Computed values

LaCu5Si in Pnma; r²SCAN; cell volume V 424.8 Å³; number of formula units Z 4
LiGaCl₄ in #14; r²SCAN; volume of the unit cell (24 atoms) 593.8 Å³; volume per atom 24.74 Å³
Rb₂CrCl₂F₄ in #139; r2SCAN+U; cell volume V 371.2 Å³; number of formula units Z 2
V₃Ta₂Al in #123; PET-OMat-S (machine-learned potential); unit cell volume (6 atoms) 92.96 Å³
Zr₃Pd in #123; GGA-PBE; unit cell volume (4 atoms) 83.32 Å³
V₃WCN₂ in #44; GGA-PBEsol; cell volume V 137.2 Å³; number of formula units Z 2
Sc₂Se₃ in #2; r²SCAN; volume of the unit cell 487.6 Å³; number of formula units Z 4; volume per atom 24.38 Å³
Co₅PtNi₂ in #139; r²SCAN; unit cell volume (Z = 2) 182.6 Å³
Sr2ZrRuO6 in P4/mbm; MACE-MPA-0 (machine-learned potential); cell volume V (Z = 2) 269.1 Å³
Zr2Mn2C3 in C2/m; r²SCAN; volume of the unit cell 168.3 Å³; number of formula units Z 2
Hg₃SeTe₂ in #156; MS2; unit cell volume (Z = 1) 196.0 Å³; volume per atom 32.67 Å³
IrGe in #194; LAK; cell volume (4 atoms) 66.65 Å³
W5AuBi in Pm; r²SCAN; unit cell volume (Z = 10) 1317 Å³
Na in Im-3m; PET-OMAD-S (machine-learned potential); conventional cell volume 72.48 Å³; number of atoms in the cell 2
InWN₃ in #11; r²SCAN (remark: doubtful: the cell may not be fully relaxed); unit cell volume 152.5 Å³; number of atoms in the cell 10
ZrMn2P2 in I4/mmm; r²SCAN; volume of the conventional unit cell (10 atoms) 130.8 Å³; volume per atom 13.08 Å³
β-RbCuC₂; r²SCAN; cell volume 99.67 Å³; number of atoms in the cell 4
LiLaTe₂O₈ in #82; SevenNet-0 (machine-learned potential); unit cell volume (24 atoms) 336.9 Å³
marcasite LiO₂; r²SCAN; unit cell volume 53.88 Å³; number of formula units Z 2
KMnCr₂Te₃ in #11; GGA-PBE; cell volume V (14 atoms) 352.7 Å³; volume per atom 25.19 Å³
rocksalt CdS; PET-OMat-S (machine-learned potential); unit cell volume 166.8 Å³; number of atoms in the cell 8; volume per atom 20.85 Å³
BiSbOS2 in P4/nmm; BEEF-vdW; unit cell volume 218.7 Å³; number of atoms in the cell 10
Sn₃SiGe₄ in #8; WC; unit-cell volume (16 atoms) 436.0 Å³
SrAl₂O₄ in #40; r2SCAN+rVV10; unit-cell volume (Z = 4) 381.5 Å³